HISS gives VSnS3Se (space group Pm) (remark: another spin order may be lower) a net moment of 1.03 μB/formula unit.
r2SCAN meta-GGA predicts that orthorhombic Ba₃Nb₈HO₁₃ (space group No. 65) has a net moment of 0.00 μB/formula unit.